We ran GGA-PBEsol on RhIn2 (space group P4/mmm) and found that its cell volume is 62.30 Å³ and its number of atoms in the cell is 3.

When MgZn4Se4Te (space group Cm) is calculated with HSE06 hybrid DFT, the cell volume is 498.3 Å³, the number of atoms in the cell is 20 and the volume per atom is 24.92 Å³.

We ran r2SCAN+rVV10 on Na$_3$Ce$_3$GeS$_8$ (space group R-3m) and found that its cell volume (hexagonal axes, 45 atoms) is 1094 Å³ and its volume per atom is 24.30 Å³.

We ran GGA-PBEsol on marcasite-type osmium diphosphide and found that its cell volume (Z = 2) is 87.58 Å³ and its volume per atom is 14.60 Å³.

When FrCs$_2$TaO$_4$ (space group I-42m) is calculated with HSE06 hybrid DFT, the cell volume is 428.7 Å³, the number of atoms in the cell is 16 and the volume per atom is 26.79 Å³.

When Li$_2$ReCl$_6$ (space group R-3) is calculated with r2SCAN+D3(BJ), the cell volume (hexagonal axes, Z = 3) is 574.8 Å³.

We ran GGA-PBEsol on Ba$_2$CuZn (space group R3m) and found that its cell volume (hexagonal axes, Z = 3) is 424.3 Å³.

We ran rVV10 on Ga$_4$Ge$_4$Te$_3$S (space group Pm) and found that its cell volume is 334.0 Å³ and its number of formula units Z is 1.

When InGaAlSb$_3$ (space group Cc) is calculated with r2SCAN meta-GGA, the cell volume is 745.2 Å³, the number of atoms in the cell is 24 and the volume per atom is 31.05 Å³.

When Cd$_2$Hg$_2$SSe$_3$ (space group P3m1) is calculated with r2SCAN meta-GGA, the cell volume is 227.4 Å³, the number of formula units Z is 1 and the volume per atom is 28.43 Å³.

We ran MACE-MPA-0 (machine-learned potential) on SrRuO$_3$ (monostrontium ruthenate) (space group P4/mmm) and found that its cell volume (Z = 1) is 63.10 Å³ and its volume per atom is 12.62 Å³.

When CaTaN$_2$ (space group Fd-3m) is calculated with r2SCAN meta-GGA, the cell volume (64 atoms) is 766.7 Å³.

When Mg$_2$Y$_3$Zn (space group P-3m1) is calculated with r2SCAN-L, the cell volume is 152.5 Å³, the number of atoms in the cell is 6 and the volume per atom is 25.41 Å³.

When In (space group I4/mmm) is calculated with GGA-PBEsol, the cell volume (2 atoms) is 51.08 Å³.

When Mg$_2$Cd$_2$SSe$_3$ (space group P3m1) is calculated with PET-MAD-S 1.6+D3(BJ) (machine-learned potential), the cell volume (8 atoms) is 209.7 Å³ and the volume per atom is 26.21 Å³.

When TlCl (space group Pm-3m) is calculated with PET-OMat-S (machine-learned potential), the cell volume (2 atoms) is 59.25 Å³ and the volume per atom is 29.62 Å³.

When RaSr2Br6 (space group P-3m1) is calculated with r2SCAN+rVV10, the cell volume is 319.1 Å³ and the number of formula units Z is 1.

When Pt (platinum) (space group Fm-3m) is calculated with GGA-PBEsol, the cell volume (4 atoms) is 60.09 Å³.

When PtCu$_3$ (space group Pm-3m) is calculated with r2SCAN+rVV10, the cell volume (Z = 1) is 49.39 Å³.

We ran r2SCAN+U on Na$_3$Li$_5$Fe$_4$O$_{12}$ (space group P1) and found that its cell volume is 228.7 Å³ and its number of formula units Z is 1.

When PdNiGe$_2$ (space group Pmn2$_1$) is calculated with MACE-MPA-0 (machine-learned potential), the cell volume (8 atoms) is 121.2 Å³.

We ran AM05 on Sc$_2$InGaN$_4$ (space group Cmmm) and found that its cell volume is 178.6 Å³ and its number of formula units Z is 2.

When CrPdAs (space group Pnma) is calculated with MACE-MPA-0 (machine-learned potential), the cell volume (Z = 4) is 189.6 Å³.

We ran GGA-PBEsol on VTe (space group Cmcm) and found that its cell volume is 165.7 Å³ and its number of formula units Z is 4.

We ran GGA-PBEsol on Sr$_2$CaIn$_3$Bi$_6$ (space group C2/m) and found that its cell volume (24 atoms) is 708.0 Å³.

We ran r2SCAN meta-GGA on NaNb2O4F2 (space group P3221) and found that its cell volume (27 atoms) is 366.9 Å³.

When Y$_2$NiS (space group Cmcm) is calculated with r2SCAN meta-GGA, the cell volume is 334.2 Å³, the number of atoms in the cell is 16 and the volume per atom is 20.89 Å³.

We ran r2SCAN+rVV10 on 4H-niobium(IV) selenide (space group P-6m2) and found that its cell volume is 267.0 Å³, its number of formula units Z is 4 and its volume per atom is 22.25 Å³.

We ran rVV10 on C$_{10}$H$_4$Cl$_2$N$_4$Te$_4$ (space group P2$_1$/c) and found that its cell volume is 756.6 Å³ and its number of atoms in the cell is 48.

When CsRbPdCuCl$_6$ (space group I-4m2) is calculated with HISS, the cell volume (Z = 2) is 512.6 Å³.

We ran r2SCAN meta-GGA on BaLaAs (space group Fmmm) and found that its cell volume is 806.5 Å³ and its number of atoms in the cell is 24.

We ran PET-OMat-S (machine-learned potential) on Ti$_5$Pt$_4$Au (space group P4/mmm) and found that its cell volume is 158.0 Å³, its number of formula units Z is 1 and its volume per atom is 15.80 Å³.